First-principles data

1. GaAs, S–vacancy complex (SAs–VAs): r2SCAN meta-GGA (remark: the host may rearrange around S_As–v_As(0); S_As–v_As can rearrange into a lower defect) metastable (0/+) defect level above the top of the valence band 0.18 eV
2. AlN, C–H complex (C(N)–H(i)): HSE06 hybrid DFT metastable (2+/3+) defect level above the top of the valence band 0.21 eV, metastable (2+/3+) defect level below the bottom of the conduction band 5.39 eV, metastable (2−/−) defect level above the top of the valence band 3.27 eV, metastable (2−/−) defect level below the bottom of the conduction band 2.33 eV
3. HfZrO4 (Pc, no. 7), Sc–Sr complex (ScHf–SrHf), an ordered alloy: HSE06 hybrid DFT metastable (2−/−) defect level above the top of the valence band 1.80 eV, metastable (2−/−) defect level below the bottom of the conduction band 3.78 eV, metastable (3−/2−) defect level above the top of the valence band 1.40 eV, metastable (3−/2−) defect level below the bottom of the conduction band 4.19 eV
4. cubic CaF2, Y–H complex (Y(Ca)–H(i)): r2SCAN meta-GGA (remark: Y_Ca–H_i(+2) is lower with its parts further apart) metastable (+/2+) defect level above the top of the valence band 4.43 eV
5. BN (F-43m), S on N's site next to interstitial H: r2SCAN meta-GGA metastable (0/+) defect level above the top of the valence band 1.91 eV
6. monoclinic HfO2, Ca–vacancy complex (CaHf–VO): HSE06 hybrid DFT (remark: the host may rearrange around Ca_Hf–v_O(+2); a lower state of Ca_Hf–v_O(+2) may be missing) metastable (+/2+) defect level above the top of the valence band 1.08 eV, metastable (+/2+) defect level below the bottom of the conduction band 4.61 eV
7. α-Al2O3, C–Y complex (CAl–YAl): r2SCAN meta-GGA metastable (2−/−) defect level above the top of the valence band 5.17 eV
8. Si2N2O (Cmc21, no. 36), N–O complex (NO–ON): r2SCAN meta-GGA metastable (−/0) defect level above the top of the valence band 4.94 eV, metastable (2−/−) defect level above the top of the valence band 3.77 eV